First-principles data

Formula, Symmetry, Theory, Remark, Result
cubic double perovskite Ba2BiSbO6, -, DFT-r2SCAN, has imaginary modes, largest imaginary phonon frequency -104 1/cm; high-frequency edge of the phonon DOS 712 1/cm
Ca2VO4 (calcium vanadium oxide), "Pbam, #55", r2SCAN+U, has imaginary modes, largest imaginary phonon frequency -108 1/cm; high-frequency edge of the phonon DOS 747 1/cm; highest LO phonon frequency at Γ 745 1/cm
(NH4)2NaVF6, "C2/m, #12", r2SCAN+U, has imaginary modes, largest imaginary phonon frequency -320 1/cm; high-frequency edge of the phonon DOS 3527 1/cm; highest LO phonon frequency at Γ 3525 1/cm
AuRhSe2 (gold rhodium selenide), "R-3m, #166", DFT-r2SCAN, has imaginary modes, largest imaginary phonon frequency -19 1/cm; high-frequency edge of the phonon DOS 286 1/cm; highest LO phonon frequency at Γ 286 1/cm
CaAg2(SeO3)2, "C2/m, #12", DFT-r2SCAN, has imaginary modes, largest imaginary phonon frequency -18 1/cm; high-frequency edge of the phonon DOS 853 1/cm; highest LO phonon frequency at Γ 853 1/cm